With r2SCAN, we obtain for vanadium ruthenium arsenide (V5Ru6As) in Immm a g(E_F) of 0.63 per eV per atom.
Calculations on La3PtSi3 in C2/m with r2SCAN yield a g(E_F) of 0.40 per eV per atom.
With r2SCAN, we obtain for palladium selenide (Pd3Se) in Immm a g(E_F) of 0.73 per eV per atom.
Calculations on nickel titanium telluride (NiTi4Te8) in C2/m with r²SCAN+rVV10 yield a g(E_F) of 0.41 per eV per atom.
With r2SCAN, we obtain for MoPt6Zn in P4/mmm a g(E_F) of 0.52 per eV per atom.
Calculations on intermetallic Ti3Rh2IrGa3 in P-62m with r2SCAN yield a g(E_F) of 0.39 per eV per atom.
Calculations on intermetallic Mg17RhAl11 in Cm with r2SCAN yield a g(E_F) of 0.33 per eV per atom.
With r2SCAN, we obtain for Pd6AgAu in P4/mmm a g(E_F) of 1.00 per eV per atom.